formula & space group & case & functional & remark & result \\
\hline
CaBa$_{3}$Se$_{4}$ & Cmmm & - & r²SCAN+rVV10 shifted to the HSE06 gap & - & refractive index extrapolated to infinite wavelength 2.21; optical dielectric constant 4.91; refractive index at a wavelength of 589 nm 2.35; zero-frequency electronic birefringence Δn(0) 0.003; Δn at 589 nm 0.006; reciprocal dispersive power 11 \\
YIrZn & Pnma & (210) surface & DFT (r2SCAN) & - & vacuum work function 3.68 eV \\
lithium orthotantalate & P2/c & at T = 300 K & DFT (r2SCAN) & - & median mean free path of heat-carrying phonons 32 nm; median velocity of the phonons responsible for heat conduction 3.5 km s⁻¹; median lifetime of heat-carrying phonons 8.5 ps \\
RhYLa$_{2}$O$_{6}$ & C2/c & - & DFT (r2SCAN) & - & ρ$_{calc}$ 6.19 g cm⁻³; decomposition energy (negative if stable) 21 meV atom⁻¹; cohesive energy (E$_{coh}$) 6.51 eV per atom \\
Al$_{5}$N$_{2}$Sb$_{3}$ & Imm2 & - & r²SCAN+D4 & - & N(E) within ~0.4 eV of E$_{F}$ 0.147 states/eV per atom \\
Ga$_{2}$RhLa & P2$_{1}$/m & - & DFT (r2SCAN) & - & hyperbolic spectral bandwidth Δ(ħω) 0.00 eV; interband ε$_{2}$ averaged over 800–2500 nm 31 \\
PdCaLiF$_{6}$ & P4$_{2}$nm & - & DFT (r2SCAN) & - & EFG V$_{zz}$ (Li) -0.075 ×10²¹ V/m²; asymmetry parameter η of the Li EFG tensor 0.28; modulus of the lithium nuclear quadrupole coupling e²Qq/h 0.073 MHz; highest pure quadrupole resonance frequency of lithium 0.037 MHz; EFG V$_{zz}$ (Ca) -2.56 ×10²¹ V/m²; asymmetry parameter η of the Ca EFG tensor 0.91 \\
GaCo$_{3}$Zr$_{2}$ & P6$_{3}$/mmc & - & r²SCAN+SOC & - & orbital magnetic moment of cobalt with spins along c 0.057 μ_B; orbital moment of Zr for a-axis magnetisation -0.002 μ_B; orbital moment of Co for a-axis magnetisation 0.080 μ_B \\
tantalum diarsenide & Immm & - & DFT (r2SCAN) & - & net magnetization 0.00 μB per atom \\
YInF6 & Fm-3m & Mg on In's site & r²SCAN with HSE06 band edges & further charges may be stable & acceptor ionization energy (0/1-) 3.17 eV; E$_{c}$ − ε(0/1-) 5.12 eV \\
SnSe$_{3}$ & P1 & - & r²SCAN+rVV10 & - & average volume per atom 27.7 Å³/atom \\
Ta9W & P21/m & - & DFT (r2SCAN) & - & average volume per atom 17.8 Å³/atom \\